According to r2SCAN, harmonic, at constant volume, HfTa2C2 [Immm] has a r²SCAN-calculated harmonic lattice heat capacity C_v at 298 K of 95.5 J/(mol K).
At the r2SCAN+rVV10, harmonic, at constant volume level, NOCl (nitrosyl chloride) [P2_1/c, No. 14] shows a r²SCAN-calculated harmonic lattice heat capacity C_v at 298 K of 60.9 J/(mol K).
At the r2SCAN+rVV10, harmonic, at constant volume level, the yttrium copper telluride YCu2Te3 [C2/m, No. 12] (element: Cu) shows a r²SCAN-calculated harmonic lattice heat capacity C_v at 298 K of 145.2 J/(mol K).
At the r2SCAN, harmonic, at constant volume level, the magnesium zinc sulfide MgZn3S4 [C2, No. 5] shows a r²SCAN-calculated harmonic lattice heat capacity C_v at 298 K of 181.6 J/(mol K).
According to r2SCAN, harmonic, at constant volume, Li3TaO4 (lithium orthotantalate) [I-43m, No. 217] has a r²SCAN-calculated harmonic lattice heat capacity C_v at 298 K of 149.6 J/(mol K).
According to r2SCAN, harmonic, at constant volume, B2 ruthenium aluminide (RuAl) (element: Ru) has a r²SCAN-calculated harmonic lattice heat capacity C_v at 298 K of 44.2 J/(mol K).
According to r2SCAN, harmonic, at constant volume, the scandium nitride Sc5N4 [C2/m, No. 12] has a r²SCAN-calculated harmonic lattice heat capacity C_v at 298 K of 173.7 J/(mol K).
According to r2SCAN, harmonic, at constant volume, ZrNiSi2 [Cmcm] has a r²SCAN-calculated harmonic lattice heat capacity C_v at 298 K of 86.0 J/(mol K).
According to r2SCAN, harmonic, at constant volume, antiperovskite Ca3GeN has a r²SCAN-calculated harmonic lattice heat capacity C_v at 298 K of 113.5 J/(mol K).
According to r2SCAN+rVV10, harmonic, at constant volume, Sb7(PF6)F34 [P-1] (remark: relaxed again to a volume 10% smaller than its try's) has a r²SCAN-calculated harmonic lattice heat capacity C_v at 298 K of 941 J/(mol K).
According to r2SCAN, harmonic, at constant volume, K2PdTe2 [Immm] has a r²SCAN-calculated harmonic lattice heat capacity C_v at 298 K of 121.5 J/(mol K).
At the r2SCAN+rVV10, harmonic, at constant volume level, Y2PtSe5 [Pbam] shows a r²SCAN-calculated harmonic lattice heat capacity C_v at 298 K of 190.4 J/(mol K).
At the r2SCAN, harmonic, at constant volume level, Y3HfN4 [Cmmm] shows a r²SCAN-calculated harmonic lattice heat capacity C_v at 298 K of 162.4 J/(mol K).
At the r2SCAN, harmonic, at constant volume level, the calcium manganese nitride Ca3MnN3 [P6_3/m, No. 176] shows a r²SCAN-calculated harmonic lattice heat capacity C_v at 298 K of 141.4 J/(mol K).
At the r2SCAN, harmonic, at constant volume level, SrSc2O4 (strontium scandate) [Fd-3m, No. 227] shows a r²SCAN-calculated harmonic lattice heat capacity C_v at 298 K of 139.3 J/(mol K).
According to r2SCAN, harmonic, at constant volume, the calcium tin molybdenum oxide Ca7SnMo8O32 [I-4, No. 82] (element: Sn) has a r²SCAN-calculated harmonic lattice heat capacity C_v at 298 K of 902 J/(mol K).